DFT results

We ran r²SCAN+rVV10 on C13H8Cl2O (C2/c, No. 15) and found that its first-neighbor distance r(C–H) is 1.08 Å, its first-neighbor distance r(C–O) is 1.23 Å, its shortest C–C bond length is 1.38 Å and its first-neighbor distance r(C–Cl) is 1.73 Å.

We ran DFT-r2SCAN on CaCoAs (P4/nmm, No. 129) and found that its first-neighbor distance r(Co–As) is 2.48 Å and its first-neighbor distance r(Ca–As) is 2.98 Å.

We ran r²SCAN+U on Li4CoPdO6 (C2, No. 5) and found that its first-neighbor distance r(Co–O) is 1.89 Å, its first-neighbor distance r(Pd–O) is 2.00 Å and its first-neighbor distance r(Li–O) is 2.01 Å.

When BaCaAu (Pbca, No. 61) is calculated with DFT-r2SCAN, the first-neighbor distance r(Ca–Au) is 3.06 Å and the first-neighbor distance r(Ba–Au) is 3.38 Å.

We ran DFT-r2SCAN on La2RhAuCd4 (Amm2) and found that its first-neighbor distance r(La–Rh) is 2.58 Å, its first-neighbor distance r(Rh–Cd) is 2.83 Å, its first-neighbor distance r(Au–Cd) is 2.88 Å and its first-neighbor distance r(La–Au) is 2.93 Å.

We ran DFT-r2SCAN on MgAu4Zn2Sn (R-3m, No. 166) and found that its first-neighbor distance r(Au–Zn) is 2.63 Å, its first-neighbor distance r(Mg–Au) is 2.80 Å and its first-neighbor distance r(Au–Sn) is 2.93 Å.

When magnesium titanate (P-1, No. 2) is calculated with DFT-r2SCAN, the first-neighbor distance r(Ti–O) is 1.76 Å and the first-neighbor distance r(Mg–O) is 1.96 Å.

When Ba3AlSn3 (C2/m, No. 12) is calculated with DFT-r2SCAN, the first-neighbor distance r(Al–Sn) is 2.79 Å, the shortest Sn–Sn bond length is 2.99 Å, the first-neighbor distance r(Ba–Sn) is 3.35 Å and the first-neighbor distance r(Ba–Al) is 3.62 Å.

When ScNiPtAl (F-43m, No. 216) is calculated with DFT-r2SCAN, the first-neighbor distance r(Ni–Al) is 2.68 Å, the first-neighbor distance r(Sc–Ni) is 2.68 Å and the first-neighbor distance r(Sc–Pt) is 2.68 Å.

We ran r²SCAN+rVV10 on Sc3ZrSb4 (Cmmm, No. 65) and found that its first-neighbor distance r(Sc–Sb) is 2.92 Å and its first-neighbor distance r(Zr–Sb) is 2.93 Å.

We ran DFT-r2SCAN on Sc2Pd4Zn3 (C2/m, No. 12) and found that its shortest Zn–Zn bond length is 2.52 Å, its first-neighbor distance r(Pd–Zn) is 2.68 Å and its first-neighbor distance r(Sc–Pd) is 2.72 Å.

When Zn2PCl (I-42d) is calculated with DFT-r2SCAN, the first-neighbor distance r(Zn–P) is 2.27 Å and the first-neighbor distance r(Zn–Cl) is 2.60 Å.